Task: estimate the B1WC result for CaSrO4 (C2/m).
Answer: theoretical bandgap energy 3.95 eV

Q: What does DFT (r2SCAN) give for Ga2Cu2Pt (C2/m)?
A: The N(EF) is 0.26 per eV per atom.

Q: What does DFT (r2SCAN) give for PbCd3C4O12 (R32)?
A: The hull distance is 23 meV/atom, the E_coh per atom is 5.01 eV/atom, the mass per unit volume is 5.22 g/cc and the SOC-corrected formation energy is -1.462 eV/atom.

Task: estimate the r2SCAN+rVV10 result for PdHgCs2Cl6 (I4/mmm).
Answer: average Cs Bader charge 0.88 e, average Hg Bader charge 0.86 e, average Pd Bader charge 0.72 e and average Cl Bader charge -0.56 e